DFT results

Crystal; Symmetry; Functional; Result
Bi6TiO8(PO4)2; C2; r2SCAN; "Fröhlich polaron constant α of conduction electrons 6.77; average LO phonon energy 52 meV"
orthorhombic CuLaSrTe2Se; No. 63; r²SCAN+rVV10 and r²SCAN; "Fröhlich polaron constant α of conduction electrons 1.32; stabilisation energy of the electron polaron 26 meV; effective mass of the electron polaron 0.80 mₑ; αh 1.32; binding energy of the hole polaron 27 meV; polaron-renormalized hole effective mass 0.80 mₑ"
Sc2TiO5; Cmc21; r2SCAN; "Fröhlich polaron constant α of conduction electrons 4.78; stabilisation energy of the electron polaron 435 meV; αh 3.15; binding energy of the hole polaron 278 meV; average LO phonon energy 84 meV"
hexagonal ULa3O6Cl3; No. 176; r2SCAN; "Fröhlich polaron constant α of conduction electrons 6.75; αh 3.74; binding energy of the hole polaron 182 meV; polaron-renormalized hole effective mass 3.6 mₑ; average LO phonon energy 46 meV"
monoclinic CsAsF4; No. 4; r2SCAN; "Fröhlich polaron constant α of conduction electrons 9.83; αh 24.3; average LO phonon energy 27 meV"
rhombohedral LuRbS2; No. 166; r²SCAN+rVV10 and r²SCAN; "Fröhlich polaron constant α of conduction electrons 1.82; stabilisation energy of the electron polaron 65 meV; effective mass of the electron polaron 0.73 mₑ; αh 2.17; binding energy of the hole polaron 77 meV; polaron-renormalized hole effective mass 1.2 mₑ"
tetragonal La2GeWO8; No. 82; r2SCAN; "Fröhlich polaron constant α of conduction electrons 5.81; αh 6.87; average LO phonon energy 53 meV"
monoclinic SrScO5As; No. 15; r2SCAN; "Fröhlich polaron constant α of conduction electrons 2.49; stabilisation energy of the electron polaron 155 meV; effective mass of the electron polaron 0.85 mₑ; average LO phonon energy 60 meV"